Q: What does r2SCAN+rVV10 give for Ir₃Si₄(100) [Pnma] deposited on TlF(001) [Pbcm] (remark: this method failed a lab check: work of separation)?
A: The work of separation is 1.38 J/m².

Q: What does r2SCAN+rVV10 give for Rb₂SnCl₆(100) [Fm-3m] deposited on K₂PdCl₄(001) [P4/mmm]?
A: The work of separation is 0.574 J/m², the shortest distance across is 3.32 Å and the interface dipole is 0.511 eV.

Task: estimate the r2SCAN+rVV10 result for V(110) [Im-3m] deposited on ZnSe(100) [F-43m] (remark: this method failed a lab check: work of separation).
Answer: work of separation 2.27 J/m²

Task: estimate the r2SCAN+rVV10 result for a Cd(0001)/Ta-terminated TaN(0001) (tungsten carbide type) stack.
Answer: work of separation 2.95 J/m², work of adhesion (at most twice the metal's surface energy) 0.919 J/m², contact angle 0 degrees and spacing 2.49 Å

Task: estimate the r2SCAN+rVV10 result for Ta₃N₅(110) [Cmcm] deposited on AlGa₃N₄(010) [Cm] [wurtzite (11-20)].
Answer: work of separation 1.78 J/m², shortest distance across 1.93 Å and interface dipole -0.429 eV

Task: estimate the r2SCAN+rVV10 result for ZrRu(110) [Pm-3m] deposited on Se(10-10) [P3₁21] (remark: this method failed a lab check: work of separation).
Answer: work of separation 3.14 J/m²

Task: estimate the r2SCAN+rVV10 result for Y₂SiO₅(20-1) [C2/c] deposited on BeF₂(10-11) [P3₁21].
Answer: work of separation 1.67 J/m², shortest distance across 1.54 Å and interface dipole -1.52 eV

Task: estimate the r2SCAN+rVV10 result for NiAl(110) [Pm-3m] deposited on Cu₂CdSnTe₄(001) [I-42m] (remark: this method failed a lab check: work of separation).
Answer: work of separation 1.26 J/m²